formula; space group; method; result
CaLaZn; I4mm; HSE06 hybrid DFT; "unit cell volume (Z = 2) 189.7 Å³; volume per atom 31.61 Å³"
CoNi5Al6; No. 65; r2SCAN meta-GGA; "unit cell volume 281.8 Å³; number of atoms in the cell 24; volume per atom 11.74 Å³"
AlTaO4; No. 109; r2SCAN meta-GGA; "unit cell volume 247.4 Å³; number of formula units Z 4"
Ti4RuCo4Ni; No. 123; PET-OMat-S (machine-learned potential); "unit cell volume (Z = 1) 129.7 Å³; volume per atom 12.97 Å³"
CaBe8C3N2; No. 164; r2SCAN meta-GGA; "unit cell volume (14 atoms) 105.8 Å³; volume per atom 7.560 Å³"
MgZn5S2Te4; No. 8; r2SCAN meta-GGA; unit cell volume (Z = 2) 622.7 Å³
IrCu2; No. 164; DFT (PBEsol); unit cell volume (Z = 1) 37.44 Å³
HfAlC2; P4/mmm; PET-OMAD-S (machine-learned potential); "unit cell volume 45.01 Å³; number of formula units Z 1; volume per atom 11.25 Å³"